Calculated properties

According to HSE06 + spin-orbit coupling, holes in Ag2CdSiSe2S2 (space group C2) has a thermoelectric power at 900 K and a carrier density of 1e+18 cm⁻³ of 723 uV/K, a thermoelectric power at 900 K and a carrier density of 1e+19 cm⁻³ of 525 uV/K, a thermoelectric power at 900 K and a carrier density of 1e+20 cm⁻³ of 329 uV/K and a thermoelectric power at 900 K and a carrier density of 1e+21 cm⁻³ of 152 uV/K. At the r²SCAN level, Ti2Ni2Au (space group P4/mbm) shows an elastic modulus c$_{11}$ of 300 GPa, an elastic modulus c$_{12}$ of 122 GPa, an elastic modulus c$_{13}$ of 129 GPa, an elastic modulus c$_{33}$ of 254 GPa, an elastic modulus c$_{44}$ of 72.0 GPa and an elastic modulus c$_{66}$ of 92.7 GPa. According to r2SCAN+U, Ni$_{2}$ZnO$_{4}$ (space group I4$_{1}$/a, No. 88) has a shear modulus μ of 69.3 GPa, a Young's modulus of elasticity of 185 GPa, a Poisson ratio (ν) of 0.34, a mass per unit volume of 5.95 g/cm^3, a bulk modulus −V(∂P/∂V) of 190 GPa and a universal anisotropy of 0.76. At the r2SCAN + spin-orbit coupling level, electron carriers in CaH$_{2}$F$_{4}$ (space group Fddd, No. 70) shows a highest power factor normalised by the relaxation time at room temperature of 3.2 ×10¹⁰ W/(m K² s), a highest power factor normalised by the relaxation time at 600 K of 8.9 ×10¹⁰ W/(m K² s) and a highest power factor normalised by the relaxation time at 900 K of 16 ×10¹⁰ W/(m K² s).